First-principles data

Li4MoO5 in P-1; r²SCAN; vibrational frequency with the highest IR intensity 266 cm-1; maximum IR mode intensity 885 km/mol; total IR intensity 8299 km/mol; highest LO frequency of the IR-active modes 861 cm-1
LiAlGe in F-43m; r²SCAN; vibrational frequency with the highest IR intensity 299 cm-1; maximum IR mode intensity 898 km/mol; total IR intensity 989 km/mol; highest LO frequency of the IR-active modes 354 cm-1